| Formula | Space group | System | Method | Remark | Result | experiment |
|---|---|---|---|---|---|---|
| alpha-cristobalite aluminum phosphate | - | - | r2SCAN + SOC | - | valence spin splitting 0.00 meV; conduction spin splitting 0.00 meV | - |
| monoclinic TcH₂Br₆ | C2/c | - | r2SCAN+rVV10 | - | volume 26.0 Å³ per atom | - |
| rhombohedral palladium tin sulfide PdSn₁₁S₂₄ | R3̄ | - | HSE06+D3 | - | formation energy -0.49 eV per atom | - |
| monoclinic SrIBr (strontium bromide iodide) | C2/m | - | r2SCAN+rVV10 | - | electron mass within layers 0.60 m_e; electron density of states mass 1.5 m_e; effective density of conduction states at 300 K 4.8e+19 per cm³; distance to the next conduction band 0.15 eV; hole mass 1.4 m_e; hole mass within layers 2.4 m_e | - |
| orthorhombic ordered BaZn₀.₅Cd₁.₅Ge₂ | C222 | using the Ba₂MgCd₃Ge₄ cell parameters | HSE06 | - | calculated band gap 0.00 eV | - |
| Sc4PS4 | I4/m | - | r²SCAN | - | elastic constant (C16) -15.8 GPa | - |
| RaFeN3 | Cmcm | - | r²SCAN | - | energy above hull 0.0 meV/atom; cohesive energy 4.57 eV/atom; density 6.71 g/cm³; formation energy with spin-orbit coupling -0.471 eV/atom | - |
| trigonal calcium rhodium hydride Ca₃Rh₂H₁₂ | P3̄m1 | - | r²SCAN | - | mean Bader charge (Ca) 1.56 e; mean Bader charge (Rh) 0.00 e; mean Bader charge (H) -0.39 e | - |
| orthorhombic SrSc₂S₃O | Cmc2₁ | (001) biaxial strain, ε = +2.25% | PBEsol | - | energy relative to the unstrained cell 6.794 meV/atom; mean in-plane stress, positive in tension 2.512 GPa | - |
| orthorhombic Cu₂CdGeS₄(110)/cubic BaS(100) junction | - | - | r2SCAN+rVV10 | - | work of separation 0.48 J/m²; shortest distance across 2.53 Å; interface dipole 1.06 eV | - |
| melt-quenched amorphous WO (atomic ratio W:O = 25:75) | - | Liᵢ center, arithmetic mean over sites | r²SCAN | the same calculation in HSE06 failed its lab check; a learned potential made the glass | transition level above valence band (+1/0) 2.55 eV | - |
| rhombohedral ordered Rb₀.₅NaLi₁.₅P | R3̄m | - | TASK | - | hole mass (harmonic mean over directions) 0.921 m_e | - |
| monoclinic intermetallic Ce₂NiIr | P2₁/m | - | r²SCAN | - | volume 21.2 Å³ per atom | - |
| trigonal NiGeTeO₆ | P3̄1c | - | r2SCAN+U | - | energy above hull 18 meV/atom; density 6.19 g/cm³; formation energy with spin-orbit coupling -1.425 eV/atom | - |
| rhombohedral intermetallic Fe₃Pt | R3̄m | - | r²SCAN | - | net magnetic moment 2.29 μB per atom | Fe3Pt (Cu3Au type, Pm-3m): saturation moment per atom = 2.24 μB (0 K, ordered state) |
| trigonal cadmium palladium neptunium oxide CdPdNpO₆ | P3̄1c | - | r²SCAN | - | sizes of spin moments (with spin-orbit coupling, Np) 0.95 μB | - |
| monoclinic lead iron oxide PbFe₂O₄ | P2₁ | - | HSE06 | - | volume 15.7 Å³ per atom | - |
| Re(0001) on ZrN(110) (rock salt structure) | - | - | r2SCAN+rVV10 | - | work of separation 4.00 J/m²; work of adhesion (at most twice the metal's surface energy) 4.00 J/m²; contact angle 76 degrees; spacing 2.15 Å | - |
| rhombohedral scandium magnesium nitride ScMg₉N₂ | R3m | (0001) face | r²SCAN | - | surface energy 0.70 J/m² | - |
| GaVO4 | Cmcm | - | r²SCAN | - | bulk modulus 112 GPa | - |
| SrGaSn | P-6m2 | - | r²SCAN | - | states at the Fermi level per eV per atom of its element (Sr 4d) 0.47; states at the Fermi level per eV per atom of its element (Ga 4s) 0.072; states at the Fermi level per eV per atom of its element (Ga 4p) 0.28; states at the Fermi level per eV per atom of its element (Sn 5s) 0.052; states at the Fermi level per eV per atom of its element (Sn 5p) 0.18 | - |
| orthorhombic LiAlP₄O₁₂ | Pbcn | - | r²SCAN | - | elastic constant (C11) 138 GPa; elastic constant (C12) 56.7 GPa; elastic constant (C13) 29.3 GPa; elastic constant (C22) 92.7 GPa; elastic constant (C23) 13.0 GPa; elastic constant (C33) 72.1 GPa | - |
| Si0.75Ge0.25/Si0.90625Sn0.09375 on Si0.75Ge0.25(001) | - | - | HSE06 + SOC | - | electron barrier from the first layer into the second -0.074 eV; hole barrier from the first layer into the second -0.128 eV; calculated first layer's gap 1.020 eV; calculated second layer's gap 0.818 eV | - |
| orthorhombic cesium cadmium sulfide Cs₂CdS₂ | Ibam | (010) biaxial strain, ε = +0.8% | r²SCAN | - | lowest optical phonon at the zone centre (negative if imaginary) 39.74 cm⁻¹; mean electronic relative permittivity 3.747; long-wavelength refractive index (mean over directions) 1.936 | - |